Calculations on Cs1 S6 Ta1 U1 (space group P312) with r2SCAN+rVV10 shifted to the HSE06 gap yield a theoretical absorption onset relative to the band gap of 0.22 eV, an energy at which direct absorption first reaches 10 per micrometre of 2.43 eV, a 589 nm absorption coefficient due to k-conserving transitions of 1.8 per μm and an ideal solar cell efficiency for a 0.5 μm thick absorber with direct absorption only of 18.5 %.